Calculated properties

formula  space group  method  result
monoclinic KNaO2Tl2  #8  MACE-MPA-0 (machine-learned potential)  cell volume 276.8 Å³; number of formula units Z 2
tetragonal AsLaRh  #109  SCAN+rVV10  volume of the conventional unit cell (12 atoms) 258.8 Å³; volume per atom 21.57 Å³
trigonal AlAu6La2  #164  vdW-DF3-opt2  cell volume 193.6 Å³; number of atoms in the cell 9
tetragonal Ba2GeHfO3Zn  #129  r2SCAN meta-GGA  volume of the conventional unit cell (16 atoms) 289.4 Å³; volume per atom 18.09 Å³
monoclinic AlGaTe2  #8  rVV10  unit cell volume 761.3 Å³; number of formula units Z 6; volume per atom 31.72 Å³
monoclinic N5NbTa3  #8  r2SCAN meta-GGA  cell volume 202.3 Å³; number of atoms in the cell 18
trigonal CaMn2P2  #164  DFT (PBEsol)  volume of the conventional unit cell (Z = 1) 80.65 Å³
GaCrMoO6  P42nm  r²SCAN+U  conventional cell volume 185.9 Å³; number of atoms in the cell 18
monoclinic GeLi4N6SnSr3  #8  MACE-MPA-0 (machine-learned potential)  unit-cell volume 419.0 Å³; number of formula units Z 2; volume per atom 13.97 Å³
monoclinic ordered K0.5Rb2.5AgBr2  #12  MACE-MPA-0 (machine-learned potential)  volume of the unit cell (24 atoms) 1045 Å³
LiTi4CuAs2  I4/mcm  r2SCAN meta-GGA  unit cell volume (Z = 4) 486.7 Å³
orthorhombic B2Fe2Mn  #65  r2SCAN meta-GGA  cell volume V 91.60 Å³; number of atoms in the cell 10; volume per atom 9.160 Å³
RbBiF4  P4/mmm  DFT (PBE)  conventional cell volume (Z = 1) 109.4 Å³
CuAlSeTe  I212121  r²SCAN+D4  volume of the conventional unit cell 386.3 Å³; number of formula units Z 4
trigonal Ge6STe5  #164  DFT (PBEsol)  cell volume V (12 atoms) 294.6 Å³
orthorhombic Cl4CuFe  #65  DFT (PBEsol)  unit cell volume (Z = 2) 240.4 Å³; volume per atom 20.03 Å³